With r²SCAN+rVV10 with HSE06 band edges, we obtain for the point defect N$_{Se}$ in ordered ZnTe$_{0.25}$Se$_{0.75}$ [P$\bar{4}$3m] (growth conditions most conducive to defect formation) a formation energy with the Fermi level at midgap of 1.56 eV.
With r²SCAN with HSE06 band edges, we obtain for the point defect Vac$_{Cu}$ in LaCuS$_{2}$ [P2$_{1}$/c] (growth conditions most conducive to defect formation) (remark: further charges may be stable) a formation energy with the Fermi level at midgap of -0.27 eV.
With r²SCAN+rVV10 with HSE06 band edges, we obtain for the point defect Vac$_{I}$ in Tb$_{7}$RhI$_{12}$ [R$\bar{3}$] (18f site at (0.02, 0.59, 0.16), most favorable growth conditions for the defect) (remark: further charges may be stable) a formation energy with the Fermi level at midgap of 1.36 eV.
Calculations on the point defect C$_{As}$ in SrCuAs [P6$_{3}$/mmc] (growth conditions most conducive to defect formation) with r²SCAN with HSE06 band edges (remark: further charges may be stable) yield a formation energy with the Fermi level at midgap of 2.42 eV.
With r²SCAN with HSE06 band edges, we obtain for S vacancy in ZnAlAsS [R3m] (in the growth that favours it most) (remark: further charges may be stable) a formation energy with the Fermi level at midgap of 2.17 eV.
Calculations on the point defect C$_{As}$ in RhSbAs [P2$_{1}$/c] (growth conditions most conducive to defect formation) with r²SCAN with HSE06 band edges yield a formation energy with the Fermi level at midgap of 3.71 eV.
With r²SCAN with HSE06 band edges, we obtain for the point defect Ru$_{Si}$ in sinoite (Si$_{2}$ON$_{2}$) (growth conditions most conducive to defect formation) a formation energy with the Fermi level at midgap of 5.42 eV.
With r²SCAN with HSE06 band edges, we obtain for the point defect C$_{Al}$ in Al$_{3}$BC$_{3}$ [P6$_{3}$cm] (4b position, (x, y, z) = (1/3, 2/3, 0.03), growth chemical potentials giving the defect its lowest E$_{form}$) a formation energy with the Fermi level at midgap of 4.63 eV.
Calculations on the point defect F$_{S}$ in La$_{3}$BeAlS$_{7}$ [P6$_{3}$] (6c site (0.11, 0.59, 0.28), most favorable growth conditions for this defect) with r²SCAN with HSE06 band edges (remark: further charges may be stable) yield a formation energy with the Fermi level at midgap of 0.14 eV.
With r²SCAN with HSE06 band edges, we obtain for the point defect H$_{i}$ in orthorhombic MgSiN$_{2}$ [Pna2$_{1}$] (growth conditions most conducive to defect formation) a formation energy with the Fermi level at midgap of 2.26 eV.
Calculations on the point defect Vac$_{Al}$ in ordered Ga$_{0.75}$Al$_{0.25}$P [P$\bar{4}$3m] (growth conditions most conducive to defect formation) with r²SCAN with HSE06 band edges yield a formation energy with the Fermi level at midgap of 3.23 eV.
Calculations on the point defect Li$_{i}$ in Li$_{2}$Pt(IO$_{3}$)$_{6}$ [P3] (μ$_{i}$ fixed by the host's decomposition phases) with r²SCAN with HSE06 band edges (remark: further charges may be stable) yield a formation energy with the Fermi level at midgap of 0.61 eV.
With r²SCAN+rVV10 with HSE06 band edges, we obtain for the point defect Vac$_{Cd}$ in CdSe [P6$_{3}$mc] (2b position, (x, y, z) = (1/3, 2/3, 0.25), growth chemical potentials giving the defect its lowest E$_{form}$) (remark: further charges may be stable) a formation energy with the Fermi level at midgap of 1.70 eV.
Calculations on the point defect Sn$_{In}$ in BiInTeS$_{2}$ [P2$_{1}$/m] (growth conditions most conducive to defect formation) with r²SCAN+rVV10 with HSE06 band edges yield a formation energy with the Fermi level at midgap of 0.01 eV.
Calculations on the point defect Hf$_{Zn}$ in ZnTe (growth conditions most conducive to defect formation) with r²SCAN+rVV10 with HSE06 band edges yield a formation energy with the Fermi level at midgap of 2.39 eV.
With r²SCAN+rVV10 with HSE06 band edges, we obtain for the point defect Li$_{i}$ in B4 MgSe (growth conditions most conducive to defect formation) a formation energy with the Fermi level at midgap of -0.29 eV.